Calculated properties

R-3c Al2O3(0001) on R-3m TlErS2(0001) / r2SCAN+rVV10 / interface separation energy 0.33 J/m^2 / smallest cross-interface atomic separation 2.81 Å / dipole potential step across the interface 0.53 eV
(10-10)-oriented Na2ThF6 surface in P321, No. 150, top layer F, then Na / r²SCAN / surface energy 0.32 J/m^2